DFT results

LiCrF4 (P21/c) was studied in r2SCAN+U shifted to the HSE06 gap, where its refractive index at long wavelengths equals 1.53, its electronic permittivity equals 2.35, its refractive index at 589 nm equals 1.55, its birefringence at long wavelengths equals 0.045, its birefringence at 589 nm equals 0.047 and its Abbe number equals 62. Electrons in Zn3MoN4 (Pmn21) was studied in HSE06 + SOC, where its Seebeck coefficient at 600 K (doping 1e+18 per cm³) equals -773 μV/K, its Seebeck coefficient at 600 K (doping 1e+19 per cm³) equals -574 μV/K, its Seebeck coefficient at 600 K (doping 1e+20 per cm³) equals -377 μV/K and its Seebeck coefficient at 600 K (doping 1e+21 per cm³) equals -184 μV/K. Mn6VO12 (R-3) was studied in HSE, where its computed band gap equals 0.00 eV. Mn7GeN2 (P4/mmm) was studied in r²SCAN, where its log moment slope with log volume equals 0.76 and its hydrostatic bulk modulus equals 106 GPa. ZrGe (P6_3/mmc) was studied in r²SCAN, where its volume equals 21.5 Å³ per atom. AgBi2Se3Cl (P21/m) was studied in r2SCAN+rVV10, where its energy above hull equals 0.0 meV/atom, its cohesive energy equals 3.07 eV/atom, its density equals 7.45 g/cm³ and its formation energy with spin-orbit coupling equals -0.469 eV/atom. Na2CdSTe (P3m1) (+2.25% shear strain between [1-100] and [0001]) was studied in GGA-PBEsol, where its lowest optical phonon at the zone centre (negative if imaginary) equals 74.30 cm⁻¹. KH (Fm-3m) was studied in r2SCAN+rVV10, where its computed band gap equals 3.82 eV. KNa2TlCl6 (R3) was studied in r2SCAN+rVV10, where its hole mass (in the ab plane) equals 18 m_e and its hole mass (along c) equals 34 m_e. ordered Sr0.5Ca0.5HfO3 (Pmc2_1) was studied in r2SCAN shifted to the HSE06 gap, where its refractive index at long wavelengths equals 1.95, its electronic permittivity equals 3.82, its refractive index at 589 nm equals 1.98, its birefringence at long wavelengths equals 0.012, its birefringence at 589 nm equals 0.013 and its Abbe number equals 45. Within QSGW, MgSiSeS2 (Cmc21) is found to have a computed band gap of 4.48 eV. BiScTeO6 (10-12) (P-31c) (O-terminated, with O and O beneath, from the bulk band edges) was studied in r²SCAN, where its surface ionization energy equals 6.74 eV. PdTe2Br6 (P-1) was studied in r2SCAN+D3(BJ), where its formation energy equals -0.56 eV per atom. Rb2Li2SnO4 (C2/m) was studied in r²SCAN, where its mean distance from the Sn site to its 6 nearest neighbours equals 2.136 Å. Within r²SCAN, Zn2Sn3O8 (P6_3mc) is found to have a shear modulus of 53.6 GPa, a Young's modulus of 143 GPa, a Poisson ratio of 0.33, a density of 6.49 g/cm³, a hydrostatic bulk modulus of 130 GPa and a universal anisotropy index of 1.7. Ba2VO4 (P2_1/c) was studied in r²SCAN, where its density equals 5.35 g/cm³, its energy above competing phases equals -7 meV/atom and its cohesive energy equals 5.86 eV/atom.